At the r2SCAN+rVV10 with HSE06 band edges level, Ga vacancy in Ga4AlSb5 [R3m] (site 3a at 0 0 0, in the growth that favours it most) (remark: further charges may be stable) shows an E_f(q = -2, EF = E_VBM) of 2.53 eV and an E_f(q = -3, EF = E_VBM) of 3.24 eV. At the r2SCAN+rVV10 with HSE06 band edges level, Sb vacancy in Al4SbAs3 [P-43m] (in the growth that favours it most) (remark: further charges may be stable) shows an E_f(q = +3, EF = E_VBM) of 2.28 eV, an E_f(q = +2, EF = E_VBM) of 2.27 eV, an E_f(q = +1, EF = E_VBM) of 2.23 eV, an E_f(q = 0, EF = E_VBM) of 3.18 eV, an E_f(q = -1, EF = E_VBM) of 4.11 eV and an E_f(q = -2, EF = E_VBM) of 6.15 eV. According to r2SCAN with HSE06 band edges, a substitutional F impurity at the O site in ZnMo2O7 [P21] (Wyckoff site 2a, (x, y, z) = (0.25, 0.79, 0.41), atomic chemical potentials minimizing the defect formation energy) has an E_f(q = +1, EF = E_VBM) of -2.23 eV, an E_f(q = 0, EF = E_VBM) of 1.28 eV and an E_f(q = -1, EF = E_VBM) of 5.88 eV. At the r2SCAN with HSE06 band edges level, a substitutional N impurity at the S site in ordered Hg0.5Cd0.25Zn0.25S [I-42m] (at the allowed chemical potentials that minimize its formation energy) (remark: further charges may be stable) shows an E_f(q = +3, EF = E_VBM) of 3.06 eV, an E_f(q = +2, EF = E_VBM) of 3.35 eV, an E_f(q = +1, EF = E_VBM) of 3.81 eV and an E_f(q = -1, EF = E_VBM) of 4.66 eV. According to r2SCAN with HSE06 band edges, a substitutional Zr impurity at the La site in BaLa2Sc2O7 [P42/mnm] (at the allowed chemical potentials that minimize its formation energy) has an E_f(q = +1, EF = E_VBM) of -2.93 eV and an E_f(q = -1, EF = E_VBM) of 6.78 eV. According to r2SCAN with HSE06 band edges, Mg on Na's site in Na2Ga2GeO6 [C2/m] (in the growth that favours it most) (remark: further charges may be stable) has an E_f(q = +1, EF = E_VBM) of -1.96 eV and an E_f(q = -1, EF = E_VBM) of 8.44 eV. According to r2SCAN+rVV10 with HSE06 band edges, Fe on Sb's site in Ba2GeSb4S10 [P42/mbc] (site 8h at 0.04 0.84 0, in the growth that favours it most) has an E_f(q = +1, EF = E_VBM) of 1.14 eV, an E_f(q = 0, EF = E_VBM) of 1.16 eV, an E_f(q = -1, EF = E_VBM) of 2.19 eV, an E_f(q = -2, EF = E_VBM) of 3.88 eV and an E_f(q = -3, EF = E_VBM) of 5.18 eV. At the r2SCAN with HSE06 band edges level, a native Po interstitial in PoO2 [Fm-3m] (at the allowed chemical potentials that minimize its formation energy) shows an E_f(q = +6, EF = E_VBM) of -3.80 eV, an E_f(q = +5, EF = E_VBM) of -2.94 eV and an E_f(q = +4, EF = E_VBM) of -2.01 eV. According to r2SCAN with HSE06 band edges, a missing Ti atom in ordered Hf0.875Ti0.125O2 [P1] (at the allowed chemical potentials that minimize its formation energy) has an E_f(q = +4, EF = E_VBM) of 3.13 eV, an E_f(q = +3, EF = E_VBM) of 2.83 eV, an E_f(q = +1, EF = E_VBM) of 4.96 eV, an E_f(q = 0, EF = E_VBM) of 6.05 eV, an E_f(q = -1, EF = E_VBM) of 7.63 eV and an E_f(q = -3, EF = E_VBM) of 11.06 eV. At the r2SCAN+rVV10 with HSE06 band edges level, a native Rh interstitial in RhSF [P3m1] (at the allowed chemical potentials that minimize its formation energy) shows an E_f(q = -3, EF = E_VBM) of 8.48 eV. According to r2SCAN with HSE06 band edges, a Fe interstitial in polar orthorhombic HfO2 [Pca21] (at the allowed chemical potentials that minimize its formation energy) (remark: further charges may be stable) has an E_f(q = +4, EF = E_VBM) of -5.34 eV, an E_f(q = +3, EF = E_VBM) of -4.40 eV, an E_f(q = +2, EF = E_VBM) of -2.36 eV, an E_f(q = +1, EF = E_VBM) of 0.65 eV, an E_f(q = 0, EF = E_VBM) of 4.92 eV and an E_f(q = -1, EF = E_VBM) of 9.33 eV. According to r2SCAN with HSE06 band edges, a missing F atom in ordered Ba0.25Sr0.75F2 [Pm-3m] (at the allowed chemical potentials that minimize its formation energy) has an E_f(q = +1, EF = E_VBM) of -6.31 eV, an E_f(q = 0, EF = E_VBM) of 0.57 eV and an E_f(q = -1, EF = E_VBM) of 8.81 eV. According to r2SCAN with HSE06 band edges, a H interstitial in ordered GaAs0.75P0.25 [P-43m] (at the allowed chemical potentials that minimize its formation energy) has an E_f(q = +1, EF = E_VBM) of 1.25 eV, an E_f(q = 0, EF = E_VBM) of 2.56 eV and an E_f(q = -1, EF = E_VBM) of 3.30 eV. According to r2SCAN with HSE06 band edges, an O-on-F antisite defect in Ba2Y(CO3)2F3 [Pbcn] (8d site (0.09, 0.15, 0.58), growth conditions most favorable to the defect) has an E_f(q = 0, EF = E_VBM) of 1.83 eV and an E_f(q = -1, EF = E_VBM) of 3.94 eV. According to r2SCAN+rVV10 with HSE06 band edges, a H interstitial in Zn3TeSe2 [Cc] (at the allowed chemical potentials that minimize its formation energy) has an E_f(q = +1, EF = E_VBM) of 1.03 eV and an E_f(q = -1, EF = E_VBM) of 3.52 eV. At the r2SCAN with HSE06 band edges level, a Ge-on-Zn antisite defect in kesterite-type Ag2ZnGeS4 (at the allowed chemical potentials that minimize its formation energy) (remark: further charges may be stable) shows an E_f(q = +2, EF = E_VBM) of -1.12 eV, an E_f(q = +1, EF = E_VBM) of -0.09 eV and an E_f(q = 0, EF = E_VBM) of 0.93 eV.